Calculated properties

Q: What does r2SCAN+U give for monoclinic CrNbO4 (C2/m)?
A: The unit cell volume (Z = 4) is 302.2 Å³.

Q: What does DFT-HSE06 give for monoclinic Sr2Sb2O5 (P21/m)?
A: The cell volume is 334.3 Å³ and the number of atoms in the cell is 18.

Q: What does DFT-r2SCAN give for rhombohedral MoAl3B8 (R-3m)?
A: The cell volume (hexagonal axes, 72 atoms) is 621.4 Å³ and the volume per atom is 8.630 Å³.

Q: What does r2SCAN+rVV10 give for tetragonal ordered Mg0.25Hg0.25Cd0.5Te (I-42m)?
A: The unit cell volume (16 atoms) is 549.0 Å³.

Task: estimate the PET-OMat-S (machine-learned potential) result for tetragonal Ta2N2SeS (P4mm).
Answer: volume of the conventional unit cell 81.28 Å³ and number of formula units Z 1

Q: What does DFT-PBEsol give for tetragonal Zn2OSe (I-42d)?
A: The conventional cell volume (16 atoms) is 261.1 Å³ and the volume per atom is 16.32 Å³.

Q: What does DFT-PBEsol give for orthorhombic SrCu2SiTe4 (I222) (remark: doubtful: it relaxed to a cell whose proportions differ from the given one's by over 8%)?
A: The cell volume is 441.9 Å³, the number of atoms in the cell is 16 and the volume per atom is 27.62 Å³.

Q: What does DFT-r2SCAN give for triclinic Sr2GaRu2VO10 (P1)?
A: The unit cell volume (16 atoms) is 208.2 Å³.

Q: What does DFT-PBEsol give for tetragonal Fe8Ir (I4/mmm)?
A: The unit cell volume is 206.1 Å³ and the number of formula units Z is 2.

Q: What does DFT (LDA) give for antifluorite K2Se (Fm-3m)?
A: The unit cell volume (Z = 4) is 417.7 Å³.

Task: estimate the r2SCAN+rVV10 result for Sr3Ca2Bi3 (P63/mcm).
Answer: cell volume (16 atoms) 563.8 Å³ and volume per atom 35.24 Å³

Q: What does DFT-PBE give for cubic BAs (F-43m)?
A: The unit cell volume is 111.7 Å³ and the number of formula units Z is 4.